| compound | symmetry | method | result |
|---|---|---|---|
| tetragonal Ba2Ca4HfO8 | I4/mmm | revPBE0+SOC | unit cell volume (30 atoms) 517.3 Å³; volume per atom 17.24 Å³ |
| cubic YScZn2 | Fm-3m | HSE | unit cell volume 336.0 Å³; number of formula units Z 4 |
| NbPS | Immm | GGA-PBE | unit cell volume (Z = 4) 196.4 Å³ |
| cubic Zr3TaC4 | Pm-3m | r²SCAN | unit cell volume (Z = 1) 100.0 Å³; volume per atom 12.51 Å³ |
| monoclinic Ag5S3 | P2_1/m | r2SCAN+rVV10 | unit cell volume 706.2 Å³; number of atoms in the cell 32 |
| cubic RbKBr2 | Fm-3m | PET-MAD-S 1.6 (machine-learned potential) | unit cell volume 538.0 Å³; number of formula units Z 4 |
| monoclinic LiYSe2 | Cm | r²SCAN | unit cell volume (Z = 14) 1307 Å³ |
| Rb2KBP2 | C2/c | r2SCAN+rVV10 | unit cell volume (24 atoms) 736.3 Å³ |